DFT results

Compound & Symmetry & Functional & Remark & Pugh ratio (K/G) & Longitudinal elastic wave velocity (vl) [km/s] & vt [km/s] & vm [km/s] & Debye temperature TD [K] & Minimum phonon thermal conductivity [W m-1 K-1] \\
\hline
IrCoLaSi2 & I-4m2 & DFT (r2SCAN) & metallic, and in good metals electrons carry most of the heat & 1.46 & 5.48 & 3.28 & 3.63 & 421 & 1.0 \\
Sc5Bi3 & Pnma & DFT (r2SCAN) & metallic, and in good metals electrons carry most of the heat & 1.90 & 4.04 & 2.24 & 2.50 & 255 & 0.56 \\
Bi2RhBa & Cmcm & r²SCAN+rVV10 & metallic, and in good metals electrons carry most of the heat & 2.61 & 3.14 & 1.58 & 1.77 & 171 & 0.37 \\
SnCoMg4 & Immm & DFT (r2SCAN) & metallic, and in good metals electrons carry most of the heat & 2.56 & 4.53 & 2.30 & 2.57 & 280 & 0.68 \\
VPtSe4 & Cm & r²SCAN+rVV10 & - & 1.88 & 3.13 & 1.74 & 1.94 & 208 & 0.48 \\
Zr3ScC4 & P2/c & DFT (r2SCAN) & metallic, and in good metals electrons carry most of the heat & 1.46 & 8.29 & 4.97 & 5.49 & 696 & 1.8 \\
Ti23MgO40 & Cm & r²SCAN+U & - & 2.60 & 8.36 & 4.22 & 4.73 & 618 & 1.8 \\
Ga4Rh2Sc3 & C2/m & DFT (r2SCAN) & metallic, and in good metals electrons carry most of the heat & 2.26 & 5.19 & 2.74 & 3.06 & 355 & 0.90 \\
Sn2Mg6N & Fm-3m & DFT (r2SCAN) & metallic, and in good metals electrons carry most of the heat & 1.78 & 5.16 & 2.93 & 3.25 & 363 & 0.86 \\
sodium iron double molybdate & C2/c & r²SCAN+U & - & 1.84 & 4.24 & 2.38 & 2.65 & 321 & 0.83 \\
Lu2Te5O13 & P-1 & r²SCAN+rVV10 & - & 1.48 & 3.79 & 2.26 & 2.50 & 305 & 0.77 \\
MoSnSr2O6 & P21/c & DFT (r2SCAN) & - & 2.31 & 6.58 & 3.45 & 3.86 & 487 & 1.4 \\
La2YZrP4 & P2/m & DFT (r2SCAN) & metallic, and in good metals electrons carry most of the heat & 1.56 & 5.85 & 3.44 & 3.81 & 394 & 0.86 \\
Zn4Pd3Co & P4/mmm & DFT (r2SCAN) & metallic, and in good metals electrons carry most of the heat & 3.02 & 4.78 & 2.29 & 2.57 & 321 & 0.92 \\
SnInCu6 & Pmm2 & DFT (r2SCAN) & metallic, and in good metals electrons carry most of the heat & 2.79 & 4.48 & 2.20 & 2.48 & 306 & 0.85 \\
As10Te3 & R-3m & r²SCAN+rVV10 & metallic, and in good metals electrons carry most of the heat & 1.60 & 3.53 & 2.06 & 2.29 & 236 & 0.51 \\
beta-CeKF4 & - & r²SCAN+U & - & 2.20 & 4.66 & 2.48 & 2.77 & 331 & 0.86 \\
thulium(III) telluride & Fddd & r²SCAN+rVV10 & - & 1.48 & 3.18 & 1.90 & 2.10 & 195 & 0.38 \\
ZrPt5Cu2 & I4/mmm & DFT (r2SCAN) & metallic, and in good metals electrons carry most of the heat & 2.79 & 4.46 & 2.20 & 2.46 & 298 & 0.81 \\
Ru2LuBa3O9 & P63/mmc & DFT (r2SCAN) & - & 2.15 & 5.49 & 2.94 & 3.29 & 403 & 1.1 \\
ZnZrHf4 & P4/mmm & DFT (r2SCAN) & metallic, and in good metals electrons carry most of the heat & 2.16 & 3.84 & 2.05 & 2.29 & 247 & 0.58 \\
Sc6P3SeS2 & C2/m & DFT (r2SCAN) & metallic, and in good metals electrons carry most of the heat & 1.44 & 7.14 & 4.29 & 4.75 & 532 & 1.2 \\
C9H9NO2 & P-1 & r²SCAN+rVV10 & - & 2.22 & 3.76 & 1.99 & 2.23 & 323 & 1.0 \\
cesium monoantimonide & P212121 & r²SCAN+rVV10 & - & 2.68 & 2.15 & 1.07 & 1.20 & 100 & 0.19 \\
V3NbMn2O12 & P1 & r²SCAN+U & - & 1.97 & 6.07 & 3.34 & 3.72 & 489 & 1.4 \\
C14H30N2O14 & P-1 & r²SCAN+rVV10 & - & 2.74 & 4.45 & 2.20 & 2.47 & 371 & 1.3 \\
SnZnPt2Ba & I-4m2 & DFT (r2SCAN) & metallic, and in good metals electrons carry most of the heat & 4.24 & 3.31 & 1.40 & 1.59 & 167 & 0.42 \\
SnPdAg2 & F-43m & DFT (r2SCAN) & metallic, and in good metals electrons carry most of the heat & 6.25 & 3.66 & 1.33 & 1.51 & 172 & 0.52 \\
CuTb3SiSe7 & P63 & DFT (r2SCAN) & - & 2.02 & 3.92 & 2.14 & 2.39 & 249 & 0.56 \\
LaNaSe2 & R-3m & r²SCAN+rVV10 & - & 1.63 & 3.83 & 2.23 & 2.47 & 242 & 0.50 \\
Cu3KSe2 & C2/m & DFT (r2SCAN) & - & 2.67 & 3.45 & 1.72 & 1.94 & 214 & 0.53 \\
In3AuPd2Sc3 & P-62m & DFT (r2SCAN) & metallic, and in good metals electrons carry most of the heat & 2.40 & 4.43 & 2.29 & 2.57 & 283 & 0.69 \\